Task: estimate the MACE-MPA-0 (machine-learned potential) result for PtRhTiZn (I-4m2).
Answer: unit-cell volume (Z = 2) 117.2 Å³

Task: estimate the r2SCAN meta-GGA result for CaLu3Mg2Ga3 (Amm2).
Answer: unit cell volume 409.3 Å³ and number of formula units Z 2

Q: What does SevenNet-0+D3(BJ) (machine-learned potential) give for HfN2OZr (I4mm)?
A: The unit cell volume is 175.8 Å³, the number of formula units Z is 2 and the volume per atom is 17.58 Å³.

Q: What does r2SCAN+rVV10 give for BCMo2 (Cmcm)?
A: The unit cell volume is 164.5 Å³ and the number of formula units Z is 4.

Task: estimate the DFT-LDA result for CoMn2Ni2Pt (P4mm).
Answer: unit cell volume 67.97 Å³ and number of formula units Z 1

Q: What does GGA-PBEsol give for TiZr4 (I4/m)?
A: The unit cell volume (10 atoms) is 211.2 Å³ and the volume per atom is 21.12 Å³.

Q: What does r2SCAN meta-GGA give for AgGa2W (P4/mmm)?
A: The cell volume V is 62.49 Å³ and the number of formula units Z is 1.

Q: What does GGA-PBEsol give for Cu3Ga4Pt (P4/mmm)?
A: The conventional cell volume (Z = 1) is 109.8 Å³.

Q: What does GGA-PBEsol give for Al3Ca3IrSi2 (P-62m)?
A: The unit cell volume (9 atoms) is 174.2 Å³ and the volume per atom is 19.35 Å³.

Q: What does GGA-PBEsol give for Cu2RuW (Amm2)?
A: The unit cell volume (16 atoms) is 208.0 Å³ and the volume per atom is 13.00 Å³.

Task: estimate the r2SCAN meta-GGA result for AsHfRbS (Pmmn).
Answer: volume of the conventional unit cell 245.1 Å³, number of atoms in the cell 8 and volume per atom 30.64 Å³

Task: estimate the HSE06 hybrid DFT result for BiRhSe (P213).
Answer: cell volume (12 atoms) 249.1 Å³

Q: What does MACE-MPA-0 (machine-learned potential) give for HfO6Pb2Sn (P4/mmm)?
A: The volume of the unit cell is 141.5 Å³, the number of atoms in the cell is 10 and the volume per atom is 14.15 Å³.

Q: What does MACE-MPA-0 (machine-learned potential) give for Pb6SSe3Te2 (P3m1)?
A: The unit-cell volume (Z = 1) is 376.6 Å³.

Task: estimate the r2SCAN meta-GGA result for C5Hf4NZr2 (C2).
Answer: volume of the conventional unit cell 300.8 Å³ and number of atoms in the cell 24

Task: estimate the PET-MAD-S 1.6 (machine-learned potential) result for Br5K3Na2 (I4/mmm).
Answer: unit cell volume 647.4 Å³ and number of formula units Z 2

Q: What does r2SCAN meta-GGA give for Ga6Sb3Se2S (C2/m)?
A: The conventional cell volume (Z = 2) is 519.8 Å³.

Task: estimate the DFT-LDA result for F5I (Cmc21).
Answer: cell volume 335.2 Å³, number of atoms in the cell 24 and volume per atom 13.96 Å³

Task: estimate the SevenNet-l3i5 (machine-learned potential) result for Ca4Ge3Si (Cm).
Answer: unit cell volume (16 atoms) 396.0 Å³

Q: What does r2SCAN+rVV10 give for Cu5FTe2 (P1)?
A: The unit cell volume is 1237 Å³ and the number of atoms in the cell is 72.

Q: What does MACE-MPA-0 (machine-learned potential) give for A15 Nb3Sn?
A: The unit cell volume is 152.1 Å³ and the number of formula units Z is 2.

Task: estimate the GGA-PBEsol result for BrCd3I2P (Pm).
Answer: unit cell volume 239.8 Å³, number of formula units Z 1 and volume per atom 34.25 Å³

Q: What does SevenNet-0 (machine-learned potential) give for Li3AgBr4 (I-42m)?
A: The unit cell volume (Z = 2) is 435.6 Å³.

Task: estimate the r2SCAN+rVV10 result for GeHf3O8 (P-43m).
Answer: conventional cell volume (12 atoms) 126.8 Å³